r2SCAN+rVV10 predicts that the gold indium telluride AuIn2Te (R-3m, rhombohedral) has a formation energy relative to the convex hull of 76 meV per atom, a cohesive energy (E_coh) of 3.18 eV atom⁻¹, a total density of states (TDOS) at EF of 0.37 per eV per atom, a Sommerfeld parameter γ from the bare DOS at EF of 3.48 mJ/(mol K²), a calculated density of 8.94 g/cm³ and a formation energy per atom including spin-orbit coupling of -0.270 eV atom⁻¹. DFT (r2SCAN) predicts that the Ti-Ta-W compound Ti2Ta4W (P-1, triclinic) has a formation energy relative to the convex hull of 56 meV per atom, a cohesive energy (E_coh) of 7.00 eV atom⁻¹, a total density of states (TDOS) at EF of 1.11 per eV per atom, a Sommerfeld parameter γ from the bare DOS at EF of 18.34 mJ/(mol K²), a calculated density of 13.67 g/cm³ and a formation energy per atom including spin-orbit coupling of 0.018 eV atom⁻¹. PBEsol+DMFT gives a (100) slab of Ti-Pd-Al compound Ti3PdAl2 (approximately 10 Å in thickness, {110}-oriented with respect to the parent tetragonal axes) a linear specific heat coefficient γ of 30.822 mJ/(mol K²). PBEsol+DMFT predicts that the (110) surface of Sc5FeZn4 (P4/mmm) (6.8 Å film) has a linear specific heat coefficient γ of 27.84 mJ/(mol K²). DFT (r2SCAN) gives Cu2SiSe4 (I-42m, tetragonal) a formation energy relative to the convex hull of 61 meV per atom, a cohesive energy (E_coh) of 3.51 eV atom⁻¹, a total density of states (TDOS) at EF of 0.81 per eV per atom, a Sommerfeld parameter γ from the bare DOS at EF of 13.37 mJ/(mol K²) and a calculated density of 5.06 g/cm³. DFT (r2SCAN) predicts that the scandium aluminum nitride Sc2AlN (P63/mmc, hexagonal) has a formation energy relative to the convex hull of 118 meV per atom, a cohesive energy (E_coh) of 5.35 eV atom⁻¹, a total density of states (TDOS) at EF of 0.54 per eV per atom, a Sommerfeld parameter γ from the bare DOS at EF of 5.08 mJ/(mol K²) and a calculated density of 3.37 g/cm³. r2SCAN+rVV10 gives SrCaCuTe3 (Cmcm) a formation energy relative to the convex hull of 101 meV per atom, a cohesive energy (E_coh) of 3.88 eV atom⁻¹, a total density of states (TDOS) at EF of 0.54 per eV per atom, a Sommerfeld parameter γ from the bare DOS at EF of 7.62 mJ/(mol K²), a calculated density of 5.33 g/cm³ and a formation energy per atom including spin-orbit coupling of -1.246 eV atom⁻¹. r2SCAN+U predicts that brownmillerite Ca2MnGaO5 (Pnma, orthorhombic) has a S_vib at 50 K of 9.0 J/(mol K), a S_vib at 100 K of 39.6 J/(mol K), a S_vib at 200 K of 116.1 J/(mol K), a S_vib at 298 K of 181.8 J/(mol K), a S_vib at 600 K of 319.5 J/(mol K) and a S_vib at 1000 K of 430.2 J/(mol K).